DFT results

| Formula | Space group | Theory | Result |
|---|---|---|---|
| SiO2 | Pna2_1, #33 | PBEsol | unit cell volume 182.5 Å³; number of atoms in the cell 12 |
| Hg4SSeTe2 | P-42m, #111 | PBEsol | unit cell volume (8 atoms) 246.7 Å³ |
| InAuPtSn | P3m1 | PBEsol | volume of the conventional unit cell 83.94 Å³; number of atoms in the cell 4 |
| Cs2PbCl3I3 | R3m, #160 | PET-OMat-S (machine-learned potential) | cell volume (hexagonal axes) 1181 Å³; number of atoms in the cell 27; volume per atom 43.76 Å³ |
| Cd3STe2 | Imm2, #44 | Stillinger-Weber (force field) | unit cell volume (Z = 2) 367.9 Å³ |
| Ba3Zn2Ge4 | C2/m, #12 | r2SCAN | volume of the conventional unit cell 494.6 Å³; number of formula units Z 2 |
| RbCl2F | P4/mmm, #123 | WC | unit-cell volume (4 atoms) 106.1 Å³ |
| LaYMn2Al6 | Fm-3m, #225 | PBEsol | volume of the conventional unit cell (40 atoms) 750.6 Å³ |
| FrRbNa2OBr2 | I4mm | PET-MAD-S 1.6+D3(BJ) (machine-learned potential) | unit cell volume (Z = 2) 415.2 Å³; volume per atom 29.66 Å³ |
| B1 PbS | - | rSCAN | unit cell volume (Z = 4) 211.5 Å³ |
| RbH3P2O6 | P-1, #2 | r2SCAN+rVV10 | cell volume V (24 atoms) 306.7 Å³; volume per atom 12.78 Å³ |
| Na2WF7 | C2/c, #15 | r2SCAN+U | unit cell volume 524.0 Å³; number of formula units Z 4 |
| Sc12Co6Cu | Im-3, #204 | r2SCAN | unit cell volume (38 atoms) 708.3 Å³ |
| CaPd2Sn | R-3m, #166 | PBEsol | unit cell volume (hexagonal axes, 12 atoms) 245.2 Å³ |
| β-Si3N4 | P6_3/m, #176 | r2SCAN | unit cell volume (Z = 2) 145.5 Å³ |
| SrTaO2 | C2/m | PBEsol | unit cell volume (Z = 2) 102.8 Å³; volume per atom 12.85 Å³ |
| KSb5S8 | Pc, #7 | r2SCAN0 | unit cell volume (Z = 4) 1535 Å³ |
| Mn2HfSe4 | P2/m | r2SCAN+rVV10 | cell volume V (77 atoms) 1691 Å³ |
| Pt5Cu2Al7 | Cmmm, #65 | PBEsol | unit cell volume (28 atoms) 391.8 Å³; volume per atom 13.99 Å³ |
| BiPtO4 | P1, #1 | r2SCAN+rVV10 | unit cell volume (66 atoms) 834.2 Å³ |
| Ra2Cu2NpS5 | C2/m | r2SCAN | cell volume V (Z = 2) 488.6 Å³ |
| RbMg2BiTe | Pnma, #62 | HSE06+D3 | unit-cell volume (20 atoms) 635.2 Å³ |
| Be2ZnCd3SSe5 | P3m1, #156 | RPBE | unit cell volume 297.3 Å³; number of atoms in the cell 12 |
| Rb2KCdH5 | I4/mcm, #140 | r2SCAN | unit-cell volume 746.6 Å³; number of atoms in the cell 36 |